crystal; theory; remark; result
P42/mbc PdSe(100) on F-43m AlP(111)A; r2SCAN+rVV10; -; "work of separation 1.64 J/m²; shortest distance across 2.24 Å; interface dipole 0.139 eV"
MgO (100) [Fm-3m] with a LiGa (110) [Fd-3m] overlayer; r2SCAN+rVV10; this method failed a lab check: work of separation; work of separation 0.59 J/m²
Cm AlGa3N4(010) [wurtzite (11-20)] on Cmcm BaPdS2(010); r2SCAN+rVV10; -; "work of separation 0.62 J/m²; shortest distance across 2.49 Å; interface dipole 1.54 eV"
P-3m1 NiTe2(0001) on R-3m KLaS2(0001); r2SCAN+rVV10; this method failed a lab check: work of separation; work of separation 0.22 J/m²
Fm-3m Xe(111) on C2/m NiPS3(001); r2SCAN+rVV10; -; "work of separation 0.154 J/m²; shortest distance across 3.90 Å; interface dipole -0.0574 eV"
Co (0001) [P63/mmc] with a Pt2B (0001) [P63/mmc] overlayer; r2SCAN+rVV10; -; "work of separation 3.90 J/m²; shortest distance across 2.50 Å; contact potential 0.311 eV"
WS2 (0001) [P63/mmc] with a K (110) [Im-3m] overlayer; r2SCAN+rVV10; this method failed a lab check: work of separation; work of separation 0.571 J/m²
F-43m ZnSe(110) on P4/nmm SnO(001); r2SCAN+rVV10; -; "work of separation 0.365 J/m²; shortest distance across 2.75 Å; interface dipole 0.805 eV"
Ru (0001) in contact with HfO2 (110) (polar orthorhombic hafnia structure); r2SCAN+rVV10; this method failed a lab check: a work of adhesion's change between two substrates; "work of separation 1.99 J/m²; work of adhesion (at most twice the metal's surface energy) 1.99 J/m²; contact angle 113 degrees"
InN (11-20) [P63mc] with a CuScO2 (10-10) [P63/mmc] overlayer; r2SCAN+rVV10; -; "work of separation 0.832 J/m²; shortest distance across 2.05 Å; interface dipole -0.191 eV"
BiOI (001) [P4/nmm] with a ThGe (100) [Fm-3m] overlayer; r2SCAN+rVV10; this method failed a lab check: work of separation; work of separation 0.40 J/m²
SrMg2Sb2 (0001) [P-3m1] with a BN (0001) [P63/mmc] overlayer; r2SCAN+rVV10; -; "work of separation 0.30 J/m²; shortest distance across 3.24 Å; interface dipole -0.57 eV"